{"compound": "P63/mmc GaS(0001) on R-3m Sr3P2O8(0001)", "method": "r2SCAN+rVV10", "W_sep [J m⁻²]": 0.28, "minimum atom–atom distance between film and substrate [Å]": 3.11, "interfacial dipole [eV]": 0.26}
{"compound": "Sc16O15", "space_group": "R-3m, No. 166", "system": "(0001) slab, terminated by 3 O, with 4 Sc beneath and, on the other side, terminated by 4 Sc, with 4 O and 4 Sc beneath", "method": "DFT-r2SCAN", "average surface energy of the two slab faces [J m⁻²]": 1.35, "mean direction-averaged surface stress (tensile positive) [N/m]": -0.8}
{"compound": "a-Ta–La–O (21.6 at.% Ta, 9.7 at.% La and 68.7 at.% O)", "method": "DFT-r2SCAN", "remark": "a learned potential made the glass", "static relative permittivity": 18.866}
{"compound": "strontium iron niobate", "space_group": "C2/m, No. 12", "system": "uniaxial [010] strain of +2.4%", "method": "DFT-HSE06", "remark": "not the ground state", "calculated E_g [eV]": 2.70, "experimental value": "unstrained Sr2FeNbO6 (cubic double perovskite, Fm-3m): band gap = 2.06 eV"}
{"compound": "TlOH", "space_group": "P21", "method": "r2SCAN+rVV10 shifted to the HSE06 gap", "589 nm index of refraction with vibration direction nearly normal to (001)": 2.46, "refractive index n at 3° from [100] (λ = 589 nm)": 2.62, "n_b(589 nm)": 2.69}
{"compound": "CaNb3O8", "space_group": "Cm, No. 8", "method": "DFT-r2SCAN", "G [GPa]": 38}
{"compound": "Fe2Ir3Zn", "space_group": "P4/mmm, No. 123", "method": "r2SCAN+SOC", "magnetocrystalline anisotropy energy per unit volume [MJ/m³]": -6.98, "E_MCA [meV per magnetic atom]": -1.8, "spin-only magnetisation [T]": 1.31}
{"compound": "Ti6CrIr5", "space_group": "Cmmm, No. 65", "method": "DFT-r2SCAN", "remark": "metallic, and in good metals electrons carry most of the heat", "Pugh's ratio B/G": 2.58, "longitudinal sound velocity [km/s]": 5.38, "shear-wave speed c_s [km/s]": 2.72, "average speed of sound [km/s]": 3.05, "T_Debye [K]": 372, "κ_min [W/m·K]": 1.0}
{"compound": "CrZn12", "space_group": "Im-3", "method": "optB88-vdW", "remark": "not the ground state", "net spin moment [Bohr magnetons per atom]": 0.18}
{"compound": "Hf3Se4", "space_group": "C2/m, No. 12", "method": "DFT-r2SCAN", "volume-normalised absorption cross-section of a small spherical particle in water over 400–700 nm [μm²/μm³]": 16, "volume-normalised absorption cross-section of a small spherical particle in water over 700–1350 nm [μm²/μm³]": 8.1}
{"compound": "YWN3", "space_group": "R3c", "method": "DFT-HSE06", "calculated smallest valence-to-conduction band separation at the same k-point [eV]": 2.60, "calculated band gap with SOC [eV]": 2.34, "calculated min. direct gap (incl. SOC) [eV]": 2.42}
{"compound": "TiTaCo4Ag2", "space_group": "P-4m2", "method": "DFT (LDA)", "ΔE_f [eV/atom]": 0.00}